Computed values

- Ca4MgNb3N8 [R-3m]: DFT (r2SCAN) perceptual lightness L* 60, a* (CIELAB colour) 0.00, color parameter b* -8, C* 8
- Ca2YCu2 [P4/mbm]: DFT (r2SCAN) perceptual lightness L* 82, a* (CIELAB colour) -1, color parameter b* 7, C* 7
- Ta2C (tantalum hemicarbide) [Pbcn]: DFT (r2SCAN) perceptual lightness L* 75, a* (CIELAB colour) 2, color parameter b* 2, C* 3
- La2PdAgSb4 [P-4m2]: r2SCAN+rVV10 perceptual lightness L* 72, a* (CIELAB colour) -2, color parameter b* -4, C* 4
- Ca2MgZn7 [P-4m2]: DFT (r2SCAN) perceptual lightness L* 89, a* (CIELAB colour) 1, color parameter b* 14, C* 14
- Ba3Ag3Ga8 [Immm]: DFT (r2SCAN) perceptual lightness L* 80, a* (CIELAB colour) 0.00, color parameter b* -4, C* 4
- PtCu4Zn5 [P4/mmm]: DFT (r2SCAN) perceptual lightness L* 90, a* (CIELAB colour) -2, color parameter b* 35, C* 35
- Ba2Pd3In4Sn [P-4m2]: DFT (r2SCAN) perceptual lightness L* 82, a* (CIELAB colour) 1, color parameter b* 14, C* 14